Calculated properties

[r2SCAN] tetragonal Ag1 Mg1 Sn2 Sr1 [I-4m2, No. 119], +3% uniaxial deformation along [001]: lowest optical phonon at the zone centre (negative if imaginary) = 45.75 cm⁻¹
[r2SCAN+rVV10] tetragonal Ag2 Al1 Se4 Tl1 [I-4, No. 82]: electrons per atom (filled shells, Se 4p) = 4.7, band centre from the valence band top (filled shells, Se 4p) = -2.72 eV
[r2SCAN] trigonal Ac3 Mg2 O9 Ta1 [P-3m1, No. 164]: electron mass (in the ab plane) = 1.0 m_e, electron mass (along c) = 0.54 m_e
[r2SCAN+rVV10] triclinic S12 Se10 W7 [P1, No. 1]: density = 6.05 g/cm³, energy above competing phases = 34 meV/atom, cohesive energy = 4.83 eV/atom
[HSE06] VPd2 [Immm] (remark: doubtful: it includes the strain energy of another functional's geometry): formation energy = -0.32 eV/atom
[r2SCAN] CaCu2SiS4 [I-42m]: shear modulus = 17 GPa, Young's modulus = 47 GPa
[r2SCAN+rVV10 shifted to the HSE06 gap] monoclinic Cu1 F2 O1 [C2/m, No. 12]: onset of direct absorption at 1 per μm = 3.82 eV, theoretical onset above band gap = 0.02 eV, onset of direct absorption at 10 per μm = 5.69 eV, direct absorption at 589 nm = 0.00 per μm, efficiency of an ideal solar cell 0.5 μm thick by direct absorption = 0.2 %
[r2SCAN+rVV10] monoclinic Au1 La4 P1 Te2 [P2/m, No. 10]: electrons per atom (filled shells, La 5d) = 2.1, electrons per atom (filled shells, La 4f) = 0.2, band centre from the Fermi level (filled shells, La 4f) = -2.38 eV, electrons per atom (filled shells, Au 5d) = 9.5, band centre from the Fermi level (filled shells, Au 5d) = -5.14 eV, electrons per atom (filled shells, P 3p) = 3.8